Calculated properties

B₆N₃AsP₂ [P31m]
functional: GFN1-xTB (tight binding)
cell volume V (Z = 1): 110.7 Å³

α-quartz GeO₂
functional: rigid-ion Morse (force field)
cell volume V (9 atoms): 149.6 Å³

Sc₂C₃N₆ [R32]
functional: HSE
cell volume V (hexagonal axes, 33 atoms): 451.1 Å³

CrMoN2 [P-3m1]
functional: GGA-PBE
remark: doubtful
cell volume V: 36.57 Å³
number of formula units Z: 1
volume per atom: 9.144 Å³

intermetallic AgCo₄Ni₃ [P3m1]
functional: r²SCAN
cell volume V (8 atoms): 92.15 Å³

cobalt platinum oxide (CoPt₃O₆) [Cmmm]
functional: r2SCAN+U
cell volume V (Z = 2): 223.6 Å³

MgSi₇C₇ [P3m1]
functional: HSE
cell volume V: 158.8 Å³
number of formula units Z: 1

Cr3In [Immm]
functional: r²SCAN
cell volume V: 127.9 Å³
number of formula units Z: 2

Ca₂TiGeO₆ [P2₁/c]
functional: r²SCAN
cell volume V: 215.0 Å³
number of atoms in the cell: 20
volume per atom: 10.75 Å³

SiC [C2/m]
functional: PBE0
cell volume V: 171.4 Å³
number of formula units Z: 8

intermetallic TiNiAl₂ [P3m1]
functional: PET-OMat-S (machine-learned potential)
cell volume V: 58.68 Å³
number of atoms in the cell: 4
volume per atom: 14.67 Å³

intermetallic Ni₂Ir [I4/mmm]
functional: r²SCAN
cell volume V (6 atoms): 72.18 Å³

Ag₃PO₄ [R3c]
functional: r²SCAN
cell volume V (hexagonal axes): 655.7 Å³
number of atoms in the cell: 48

hafnium zirconium oxide (Hf₅ZrO₂) [C2]
functional: GGA-PBEsol
cell volume V (16 atoms): 268.4 Å³
volume per atom: 16.78 Å³

sodium thallium iron selenide (NaTlFe₂Se₄) [C2]
functional: r²SCAN
remark: doubtful: it relaxed to a cell whose proportions differ from the given one's by over 8%
cell volume V (Z = 2): 422.9 Å³

intermetallic Mg₃Pd₂Bi [P4/mmm]
functional: r²SCAN
cell volume V (6 atoms): 116.1 Å³
volume per atom: 19.35 Å³